Computed values

Formula & Symmetry & Method & Result \\
\hline
YNiGa & Pnma & r2SCAN & unit cell volume 214.0 Å³; number of atoms in the cell 12 \\
GeGa$_{2}$Te$_{4}$ & R3m & LDA & unit cell volume (hexagonal axes) 541.9 Å³; number of formula units Z 3; volume per atom 25.81 Å³ \\
BeSiAsP & Cc & r2SCAN & volume of the conventional unit cell (Z = 4) 284.3 Å³ \\
Ca$_{3}$PdPt$_{8}$ & R$\bar{3}$m & r2SCAN & volume of the conventional unit cell (hexagonal axes, 36 atoms) 660.6 Å³; volume per atom 18.35 Å³ \\
CsLuSeTe & R3m & PET-OMat-S (machine-learned potential) & conventional cell volume (hexagonal axes, 12 atoms) 422.1 Å³ \\
CuGaAl$_{2}$ & P4/mmm & r2SCAN & unit cell volume (4 atoms) 59.52 Å³ \\
zinc-blende AlAs & F-43m & PBEsol & unit-cell volume 183.2 Å³; number of formula units Z 4 \\
LiZn3F8 & Cm & r2SCAN & volume of the conventional unit cell 308.9 Å³; number of atoms in the cell 24 \\
Co$_{2}$AgAl$_{3}$ & P4/mmm & PET-OMat-S (machine-learned potential) & unit-cell volume (Z = 1) 79.60 Å³ \\
AgCu$_{2}$AsSe$_{4}$ & I$\bar{4}$2m & r2SCAN+D4 & conventional cell volume 359.0 Å³; number of atoms in the cell 16 \\
CsBeAs & P$\bar{6}$m2 & MS2 & conventional cell volume 78.49 Å³; number of formula units Z 1; volume per atom 26.16 Å³ \\
SrLaMg$_{2}$Rh & P4/mmm & r2SCAN & volume of the unit cell (Z = 1) 149.8 Å³ \\
Pb4SSeTe2 & Pm, no. 6 & r2SCAN+rVV10 & unit cell volume 249.8 Å³; number of formula units Z 1; volume per atom 31.23 Å³ \\
cesium tetrachlorozincate & I4/mmm & PBEsol+D3(BJ) & volume of the unit cell (14 atoms) 398.4 Å³ \\
ScIn$_{3}$S$_{6}$ & R3 & r2SCAN+rVV10 & unit-cell volume (hexagonal axes, 30 atoms) 654.6 Å³; volume per atom 21.82 Å³ \\
Sr2VNbO6 & P4/mmm & PBE & unit-cell volume (10 atoms) 126.7 Å³ \\
SiGe & I-4m2 & SevenNet-l3i5 (machine-learned potential) & conventional cell volume 69.35 Å³; number of atoms in the cell 4 \\
Ba$_{2}$CuGeSi$_{2}$ & Pmm2 & r2SCAN+rVV10 & cell volume 151.8 Å³; number of atoms in the cell 6 \\
SrPbSn2O6 & P42/mcm & PBEsol & unit cell volume 267.5 Å³; number of atoms in the cell 20 \\
Zr5CSb3 & P63/mcm & r2SCAN & volume of the conventional unit cell (Z = 2) 359.3 Å³ \\
ordered Cd$_{0.8}$Mg$_{0.2}$S$_{0.8}$Se$_{0.2}$ & R3m & PET-OMat-S (machine-learned potential) & unit-cell volume (hexagonal axes, 30 atoms) 787.3 Å³ \\
molybdenum monocarbide & P6$_{3}$/mmc & PBEsol & unit cell volume 47.08 Å³; number of atoms in the cell 4 \\
reidite (ZrSiO4) & I41/a & rigid-ion Morse (force field) & cell volume V 238.4 Å³; number of formula units Z 4; volume per atom 9.935 Å³ \\
HfTa$_{3}$ & Fm$\bar{3}$m & LDA & volume of the conventional unit cell 286.2 Å³; number of formula units Z 4; volume per atom 17.89 Å³ \\